Computed values

[r2SCAN+rVV10] Cd1 Na2 S1 Te1 (space group P3m1), at 300 K: cubic forces at classical thermal displacements percent of harmonic = 28, four phonon percent of heat carrying phonons scattering = 12, tunnelling percent of conductivity = 11